DFT results

As measured, InPO4 (orthorhombic, Cmcm) has a refractive index of 1.608 (least principal value). We ran DFT-PBEsol on InPO$_4$ (I4$_1$/amd) and found that its standard entropy at 298.15 K is 101.88 J/(mol K), its mean long-wavelength refractive index is 1.864 and its extraordinary minus ordinary refractive index is 0.072.
When VMn2Ir (Fm-3m) is calculated with DFT-r2SCAN, the E$_{hull}$ is 0.0 meV per atom, the cohesive energy is 5.00 eV per atom, the D(E$_F$) is 0.52 per eV per atom, the Sommerfeld constant without mass enhancement is 4.88 mJ/(mol K²), the density is 10.65 g/cm3 and the spin-orbit-corrected formation energy per atom is -0.435 eV per atom.
We ran DFT-r2SCAN on MgAuZn$_2$ (Pmmn) and found that its E$_{hull}$ is 25 meV per atom, its cohesive energy is 2.31 eV per atom, its D(E$_F$) is 0.20 per eV per atom, its Sommerfeld constant without mass enhancement is 1.88 mJ/(mol K²), its density is 9.27 g/cm3 and its spin-orbit-corrected formation energy per atom is -0.305 eV per atom.
We ran r2SCAN+rVV10 on CaIn$_2$Se$_4$ (Cccm) and found that its Cv (T = 50 K) is 73.5 J/(mol K), its Cv (T = 100 K) is 128.1 J/(mol K), its Cv (T = 200 K) is 160.3 J/(mol K), its Cv (T = 298 K) is 168.0 J/(mol K), its Cv (T = 600 K) is 172.9 J/(mol K) and its Cv (T = 1000 K) is 174.3 J/(mol K).
We ran r2SCAN+U on Ba$_3$FeRhO$_6$ (R$\bar{3}$c) and found that its vibrational contribution to the entropy at 50 K is 23 J/(mol K), its vibrational contribution to the entropy at 100 K is 78 J/(mol K), its vibrational contribution to the entropy at 200 K is 186 J/(mol K), its vibrational contribution to the entropy at 298 K is 272 J/(mol K), its vibrational contribution to the entropy at 600 K is 446 J/(mol K) and its vibrational contribution to the entropy at 1000 K is 582 J/(mol K).
When Na$_2$SnF$_6$ (P4$_2$/mnm) is calculated with DFT-r2SCAN, the Cv (T = 50 K) is 44.1 J/(mol K), the Cv (T = 100 K) is 101.7 J/(mol K), the Cv (T = 200 K) is 164.7 J/(mol K), the Cv (T = 298 K) is 190.8 J/(mol K), the Cv (T = 600 K) is 215.1 J/(mol K) and the Cv (T = 1000 K) is 220.5 J/(mol K).
We ran PET-OMAD-S (machine-learned potential) on PbSi$_3$O$_8$ (P2/m) and found that its softest optical mode frequency at q = 0 (negative if unstable) is 141.4 cm^-1, its direction-averaged CLTE at 300 K is 4.404 ppm/K, its Grüneisen γ(300 K) is 1.018, its heat capacity at 300 K under constant pressure is 196.8 J/(mol K) and its standard entropy at 298.15 K is 159.4 J/(mol K).
When Y$_3$Ni$_7$Al$_2$ (R$\bar{3}$m) is calculated with DFT-r2SCAN, the E$_{hull}$ is 19 meV per atom, the cohesive energy is 4.83 eV per atom, the D(E$_F$) is 0.68 per eV per atom, the Sommerfeld constant without mass enhancement is 19.2 mJ/(mol K²) and the density is 6.80 g/cm3.